{"compound": "Ga5Al7", "space_group": "C2/m", "method": "DFT-PBEsol", "volume of the conventional unit cell (Z = 2) [Å³]": 401.4}
{"compound": "CrMnO4", "space_group": "Cmcm", "method": "DFT-PBEsol", "remark": "not the ground state", "volume of the conventional unit cell (24 atoms) [Å³]": 282.0}
{"compound": "SnZnO2", "space_group": "P-4m2", "method": "MACE-MPA-0 (machine-learned potential)", "remark": "doubtful: it relaxed to a cell whose proportions differ from the given one's by over 8%", "volume of the conventional unit cell [Å³]": 62.01, "number of atoms in the cell": 4, "volume per atom [Å³]": 15.50}
{"compound": "Hf3TiP4", "space_group": "P3m1", "method": "DFT-r2SCAN", "volume of the conventional unit cell (8 atoms) [Å³]": 138.9}
{"compound": "In2GaAl3P2N4", "space_group": "P1", "method": "DFT-PBE", "volume of the conventional unit cell [Å³]": 181.9, "number of formula units Z": 1}
{"compound": "ZrMo2N3", "space_group": "P-6m2", "method": "WC", "volume of the conventional unit cell (12 atoms) [Å³]": 126.9}
{"compound": "Zr2Si2SeS", "space_group": "P4mm", "method": "DFT-PBEsol", "volume of the conventional unit cell [Å³]": 104.3, "number of atoms in the cell": 6, "volume per atom [Å³]": 17.38}
{"compound": "Co2PtPd", "space_group": "P4/nmm", "method": "DFT (LDA)", "volume of the conventional unit cell [Å³]": 99.31, "number of formula units Z": 2, "volume per atom [Å³]": 12.41}
{"compound": "WCo", "space_group": "P6_3/mmc", "method": "DFT-PBEsol", "volume of the conventional unit cell [Å³]": 152.8, "number of atoms in the cell": 12}
{"compound": "NiFeBO4", "space_group": "Pnma", "method": "DFT-r2SCAN", "volume of the conventional unit cell [Å³]": 250.0, "number of atoms in the cell": 28}
{"compound": "CaAgAs", "space_group": "P-6m2", "method": "DFT-r2SCAN", "volume of the conventional unit cell [Å³]": 202.9, "number of atoms in the cell": 9, "volume per atom [Å³]": 22.54}
{"compound": "Ni2Cu3Ag", "space_group": "Amm2", "method": "EAM (force field)", "volume of the conventional unit cell [Å³]": 152.2, "number of atoms in the cell": 12}